Simulation summary

DFT-r2SCAN gives dicalcium nitride hydride (space group Fd-3m) a Fröhlich α (electrons) of 2.33, a polaron binding energy E_pol (electron) of 203 meV, a polaron mass for electrons of 2.6 mₑ, a hole Fröhlich coupling constant of 3.94 and a hole polaron binding energy of 352 meV.
DFT-r2SCAN predicts that AgSrSeF (space group P4/nmm) has a Fröhlich α (electrons) of 1.74, a polaron binding energy E_pol (electron) of 45 meV, a polaron mass for electrons of 0.42 mₑ, a hole Fröhlich coupling constant of 3.73, a hole polaron binding energy of 103 meV and an effective LO phonon energy ħω_LO of 25 meV.
DFT-r2SCAN predicts that BiOSe (space group I4/mmm) has a Fröhlich α (electrons) of 0.928, a polaron binding energy E_pol (electron) of 28 meV, a polaron mass for electrons of 0.34 mₑ and an effective LO phonon energy ħω_LO of 30 meV.
r2SCAN+U+rVV10 and r2SCAN+U predicts that CoAsO4 (space group C2/m) has a Fröhlich α (electrons) of 1.66, a polaron binding energy E_pol (electron) of 120 meV, a hole Fröhlich coupling constant of 2.82, a hole polaron binding energy of 214 meV and an effective LO phonon energy ħω_LO of 72 meV.
DFT-r2SCAN predicts that ScGa3N4 (space group Cm) has a Fröhlich α (electrons) of 0.482, a polaron binding energy E_pol (electron) of 43 meV, a polaron mass for electrons of 0.24 mₑ, a hole Fröhlich coupling constant of 1.38 and a hole polaron binding energy of 125 meV.
DFT-r2SCAN predicts that SrCa2Te3O9 (space group P2_1) has a Fröhlich α (electrons) of 6.84, a hole Fröhlich coupling constant of 7.01 and an effective LO phonon energy ħω_LO of 41 meV.
DFT-r2SCAN gives Al2GeO4(OH)2 (space group C2/c) a Fröhlich α (electrons) of 1.71, a polaron binding energy E_pol (electron) of 163 meV, a polaron mass for electrons of 0.62 mₑ and an effective LO phonon energy ħω_LO of 93 meV.
r2SCAN+rVV10 and r2SCAN gives ScYLa2Se6 (space group P2_1/c) a Fröhlich α (electrons) of 2.01, a polaron binding energy E_pol (electron) of 55 meV, a polaron mass for electrons of 1.6 mₑ, a hole Fröhlich coupling constant of 1.32, a hole polaron binding energy of 36 meV and an effective mass of the hole polaron of 0.58 mₑ.
DFT-r2SCAN predicts that Sc2GeO5 (space group C2/c) has a Fröhlich α (electrons) of 2.62, a polaron binding energy E_pol (electron) of 219 meV, a polaron mass for electrons of 2.0 mₑ and an effective LO phonon energy ħω_LO of 80 meV.
DFT-r2SCAN gives NiScAs (space group F-43m) a Fröhlich α (electrons) of 0.259, a polaron binding energy E_pol (electron) of 8.9 meV, a hole Fröhlich coupling constant of 0.147, a hole polaron binding energy of 5.1 meV, an effective mass of the hole polaron of 0.40 mₑ and an effective LO phonon energy ħω_LO of 34 meV.
r2SCAN+rVV10 and r2SCAN predicts that Cd5Te4S (space group R3m) has a Fröhlich α (electrons) of 0.349, a polaron binding energy E_pol (electron) of 8.2 meV, a polaron mass for electrons of 0.12 mₑ, a hole Fröhlich coupling constant of 0.804, a hole polaron binding energy of 19 meV and an effective LO phonon energy ħω_LO of 23 meV.
DFT-r2SCAN gives Sr2InTaO6 (space group P21/c) a Fröhlich α (electrons) of 2.46, a polaron binding energy E_pol (electron) of 172 meV, a polaron mass for electrons of 1.2 mₑ and an effective LO phonon energy ħω_LO of 68 meV.
r2SCAN+rVV10 and r2SCAN gives Ge3SeS2 (space group P2_1/m) a Fröhlich α (electrons) of 0.402, a polaron binding energy E_pol (electron) of 11 meV, a polaron mass for electrons of 0.21 mₑ, a hole Fröhlich coupling constant of 0.802, a hole polaron binding energy of 23 meV and an effective mass of the hole polaron of 0.88 mₑ.
DFT-r2SCAN gives Mg3TeO6 (space group R3) a Fröhlich α (electrons) of 1.79, a polaron binding energy E_pol (electron) of 148 meV, a polaron mass for electrons of 0.66 mₑ and an effective LO phonon energy ħω_LO of 80 meV.
DFT-r2SCAN predicts that Sr-åkermanite (Sr2MgSi2O7) (space group P-421m) has a Fröhlich α (electrons) of 2.73, a polaron binding energy E_pol (electron) of 153 meV, a polaron mass for electrons of 0.80 mₑ, a hole Fröhlich coupling constant of 9.87 and an effective LO phonon energy ħω_LO of 54 meV.
DFT-r2SCAN predicts that AlCa3Na3P4 (space group P6_3mc) has a Fröhlich α (electrons) of 1.10, a polaron binding energy E_pol (electron) of 40 meV, a polaron mass for electrons of 0.54 mₑ, a hole Fröhlich coupling constant of 1.32, a hole polaron binding energy of 48 meV and an effective mass of the hole polaron of 0.69 mₑ.
r2SCAN+rVV10 and r2SCAN predicts that InAsSe (space group Pnma) has a Fröhlich α (electrons) of 0.309, a polaron binding energy E_pol (electron) of 6.9 meV, a polaron mass for electrons of 0.21 mₑ, a hole Fröhlich coupling constant of 0.488, a hole polaron binding energy of 11 meV and an effective mass of the hole polaron of 0.57 mₑ.
r2SCAN+rVV10 and r2SCAN gives Pb2TlCl5 (space group P2_1/c) a Fröhlich α (electrons) of 4.52, a polaron binding energy E_pol (electron) of 110 meV, a hole Fröhlich coupling constant of 4.18, a hole polaron binding energy of 102 meV, an effective mass of the hole polaron of 2.8 mₑ and an effective LO phonon energy ħω_LO of 23 meV.
r2SCAN+rVV10 and r2SCAN gives matlockite-type bismuth(III) oxyiodide a Fröhlich α (electrons) of 1.97, a polaron binding energy E_pol (electron) of 53 meV, a hole Fröhlich coupling constant of 2.85, a hole polaron binding energy of 79 meV and an effective LO phonon energy ħω_LO of 27 meV.
DFT-r2SCAN gives SnPdAg2F8 (space group P-1) a Fröhlich α (electrons) of 9.71 and an effective LO phonon energy ħω_LO of 31 meV.
r2SCAN+rVV10 and r2SCAN predicts that nitrogen(III) oxide (space group P2_12_12_1) has a Fröhlich α (electrons) of 10.3, a hole Fröhlich coupling constant of 7.94 and an effective LO phonon energy ħω_LO of 28 meV.
r2SCAN+rVV10 and r2SCAN predicts that Y2BaS4 (space group Pnma) has a Fröhlich α (electrons) of 1.58, a polaron binding energy E_pol (electron) of 61 meV, a polaron mass for electrons of 0.72 mₑ, a hole Fröhlich coupling constant of 2.23, a hole polaron binding energy of 88 meV and an effective mass of the hole polaron of 1.8 mₑ.
DFT-r2SCAN gives InLaPO (space group R-3m) a Fröhlich α (electrons) of 1.80, a polaron binding energy E_pol (electron) of 88 meV, a hole Fröhlich coupling constant of 1.82, a hole polaron binding energy of 86 meV and an effective LO phonon energy ħω_LO of 47 meV.
r2SCAN+rVV10 and r2SCAN predicts that 3R-molybdenum(IV) telluride has a Fröhlich α (electrons) of 0.065, a polaron binding energy E_pol (electron) of 2.0 meV, a polaron mass for electrons of 0.56 mₑ, a hole Fröhlich coupling constant of 0.101, a hole polaron binding energy of 3.1 meV and an effective mass of the hole polaron of 1.4 mₑ.